DFT results

| compound | symmetry | case | functional | remark | result |
|---|---|---|---|---|---|
| triclinic C₁₄H₂₄Ag₂F₄O₄S₄ | No. 2 | - | r²SCAN+rVV10 | - | hole effective mass at 7° from the a axis 2.3 m₀; effective hole mass along a direction 11 degrees from the crystallographic b axis 4.4 m₀; out-of-plane hole effective mass (⊥ ab) 23 m₀ |
| orthorhombic Sr₂Ta₂O₇ | No. 36 | hole carriers | HSE06 with spin–orbit coupling | - | thermopower at 900 K for a doping level of 1e+18 cm⁻³ 817 uV/K; thermopower at 900 K for a doping level of 1e+19 cm⁻³ 619 uV/K; thermopower at 900 K for a doping level of 1e+20 cm⁻³ 421 uV/K; thermopower at 900 K for a doping level of 1e+21 cm⁻³ 227 uV/K |
| rhombohedral AlSnSe | No. 166 | hole carriers | r²SCAN with spin–orbit coupling | The undoped crystal's own electrons and holes change the coefficient by 10 μV/K or more up to 10²⁰ per cm³ at 300 K, up to 10²⁰ at 600 K and up to 10²¹ at 900 K, and the second set's often at heavier doping and lower temperature too. Those values, of which some even have their sign reversed, hang on the overlap, and on giving electrons and holes the same relaxation time. r2SCAN can close a real gap. HSE06 gives these bands no gap | thermopower at 600 K for a doping level of 1e+18 cm⁻³ -21 uV/K; thermopower at 600 K for a doping level of 1e+19 cm⁻³ -21 uV/K; thermopower at 600 K for a doping level of 1e+20 cm⁻³ -18 uV/K; thermopower at 600 K for a doping level of 1e+21 cm⁻³ 13 uV/K |
| CoSi3P3 | P21 | (100) surface, ending in P over 2 Si, from the bulk band edges | r2SCAN meta-GGA | - | surface EA 4.19 eV |
| tetragonal ScTa₂Ir₉ | No. 123 | recoil-free γ-ray resonance absorption by iridium-193 | r2SCAN meta-GGA | - | average isomer shift relative to Ir metal 0.56 mm/s |
| monoclinic Sr₂NiPtO₆ | No. 14 | - | r²SCAN+U | - | abs(m_spin) on Ni (SOC) 1.71 Bohr magnetons; abs(m_spin) on Pt (SOC) 0.51 Bohr magnetons; abs(m_spin) on O (SOC) 0.17 Bohr magnetons; total spin moment (SOC included) 3.57 μB per formula unit |
| In3As4Br9 | R3m | - | r²SCAN+rVV10 | - | theoretical density 4.32 g/cm³; decomposition energy (negative if stable) 79 meV atom⁻¹; crystal binding energy relative to isolated atoms 2.77 eV per atom |
| tetragonal AgMg₂AlTe₄ | No. 121 | - | PBEsol, with HSE06's band energies | - | acoustic phonon contribution to electron resistivity (to the nearest 5%) 5 %; momentum relaxation time τm of electrons 65 fs; mobility of electrons along the most favourable axis, calculated with full matrix elements 640 cm² V⁻¹ s⁻¹; n-type Seebeck coefficient magnitude predicted by that model for 10¹⁸ carriers/cm³ 240 uV/K; electron density-of-states effective mass (HSE06) 0.17 m₀; basal-plane electron mobility (tetragonal, trigonal or hexagonal crystal) 640 cm² V⁻¹ s⁻¹ |